Computed values

Calculations on Li2CdSiS2Te2 (space group Fmm2) with r2SCAN (remark: doubtful) yield a one-third of the trace of the high-frequency dielectric tensor of 5.531 and an orientationally averaged refractive index in the long-wavelength limit of 2.352.
With r2SCAN, we obtain for ScAgF4 (space group P4/mmm) a one-third of the trace of the high-frequency dielectric tensor of 2.872, an orientationally averaged refractive index in the long-wavelength limit of 1.695 and a birefringence Δn (ne − no) of 0.012.